DFT results

EuZn2As2 in P-3m1 | r2SCAN | one-dimensional rms displacement of Eu atoms at 0 K: 0.037 Å | one-dimensional rms displacement of Zn atoms at 0 K: 0.048 Å | one-dimensional rms displacement of As atoms at 0 K: 0.041 Å
ordered AgTe0.5S1.5 in Cc | r2SCAN | vibrational Helmholtz free energy at 50 K: 26 meV atom⁻¹ | vibrational Helmholtz free energy at 100 K: 19 meV atom⁻¹ | vibrational Helmholtz free energy at 200 K: -8 meV atom⁻¹ | vibrational Helmholtz free energy at 298 K: -45 meV atom⁻¹ | vibrational Helmholtz free energy at 600 K: -203 meV atom⁻¹ | vibrational Helmholtz free energy at 1000 K: -473 meV atom⁻¹